Computed values

When Ni2FeNbO6 [R3] (evaluated at temperature T = 600 K) is calculated with r2SCAN+U, the phonon thermal conductivity in the a direction inside one 100 nm grain is 3.3 W/mK, the single-grain lattice thermal conductivity κ_l (b axis, 100 nm grain) is 3.3 W/mK and the lattice thermal conductivity κ_L of an individual 100 nm crystallite along the c axis is 3.2 W/mK.
When BaPt4As6 [C2/c] (evaluated at temperature T = 600 K) is calculated with r2SCAN, the phonon thermal conductivity in the a direction inside one 100 nm grain is 2.9 W/mK, the single-grain lattice thermal conductivity κ_l (b axis, 100 nm grain) is 3.0 W/mK and the lattice thermal conductivity κ_L of an individual 100 nm crystallite along the c axis is 2.4 W/mK.
When Y2FeO5 [Pnma] (evaluated at temperature T = 600 K) is calculated with r2SCAN+U, the phonon thermal conductivity in the a direction inside one 100 nm grain is 1.8 W/mK, the single-grain lattice thermal conductivity κ_l (b axis, 100 nm grain) is 3.5 W/mK and the lattice thermal conductivity κ_L of an individual 100 nm crystallite along the c axis is 1.7 W/mK.
When AsPO4 [Pnma] (evaluated at temperature T = 300 K) is calculated with r2SCAN+rVV10, the phonon thermal conductivity in the a direction inside one 100 nm grain is 2.0 W/mK, the single-grain lattice thermal conductivity κ_l (b axis, 100 nm grain) is 5.7 W/mK and the lattice thermal conductivity κ_L of an individual 100 nm crystallite along the c axis is 1.7 W/mK.
When Cu2Cr3GeS8 [R-3m] (evaluated at temperature T = 600 K) is calculated with r2SCAN (remark: metallic, and in good metals electrons carry most of the heat; the lattice part leaves out scattering by electrons, so may be too high), the phonon thermal conductivity in the a direction inside one 100 nm grain is 3.2 W/mK, the single-grain lattice thermal conductivity κ_l (b axis, 100 nm grain) is 3.2 W/mK and the lattice thermal conductivity κ_L of an individual 100 nm crystallite along the c axis is 3.1 W/mK.
When orthorhombic perovskite SmFeO3 (evaluated at temperature T = 300 K) is calculated with r2SCAN+U, the phonon thermal conductivity in the a direction inside one 100 nm grain is 3.7 W/mK, the single-grain lattice thermal conductivity κ_l (b axis, 100 nm grain) is 4.2 W/mK and the lattice thermal conductivity κ_L of an individual 100 nm crystallite along the c axis is 3.9 W/mK.
When TiSi2O6 [C2/c] (at 600 K) is calculated with r2SCAN, the phonon thermal conductivity in the a direction inside one 100 nm grain is 3.5 W/mK, the single-grain lattice thermal conductivity κ_l (b axis, 100 nm grain) is 3.6 W/mK and the lattice thermal conductivity κ_L of an individual 100 nm crystallite along the c axis is 5.8 W/mK.
When Mg3Ta2O8 [Cmce] (evaluated at temperature T = 300 K) is calculated with r2SCAN, the phonon thermal conductivity in the a direction inside one 100 nm grain is 5.3 W/mK, the single-grain lattice thermal conductivity κ_l (b axis, 100 nm grain) is 3.9 W/mK and the lattice thermal conductivity κ_L of an individual 100 nm crystallite along the c axis is 5.0 W/mK.
When MgHgZn2Se4 [I-42m] (evaluated at temperature T = 300 K) is calculated with r2SCAN+rVV10, the phonon thermal conductivity in the a direction inside one 100 nm grain is 1.8 W/mK, the single-grain lattice thermal conductivity κ_l (b axis, 100 nm grain) is 1.8 W/mK and the lattice thermal conductivity κ_L of an individual 100 nm crystallite along the c axis is 1.2 W/mK.
We ran r2SCAN+rVV10 on BaCuCrTe3 [P21/m] (at 600 K) and found that its phonon thermal conductivity in the a direction inside one 100 nm grain is 0.53 W/mK, its single-grain lattice thermal conductivity κ_l (b axis, 100 nm grain) is 1.2 W/mK and its lattice thermal conductivity κ_L of an individual 100 nm crystallite along the c axis is 0.55 W/mK.
When Ba3MgSi2 [Ibam] (evaluated at temperature T = 300 K) is calculated with r2SCAN, the phonon thermal conductivity in the a direction inside one 100 nm grain is 0.94 W/mK, the single-grain lattice thermal conductivity κ_l (b axis, 100 nm grain) is 0.95 W/mK and the lattice thermal conductivity κ_L of an individual 100 nm crystallite along the c axis is 1.4 W/mK.
When Bi2O2(SeO4) [Ccce] (at 300 K) is calculated with r2SCAN, the phonon thermal conductivity in the a direction inside one 100 nm grain is 1.8 W/mK, the single-grain lattice thermal conductivity κ_l (b axis, 100 nm grain) is 0.86 W/mK and the lattice thermal conductivity κ_L of an individual 100 nm crystallite along the c axis is 1.7 W/mK.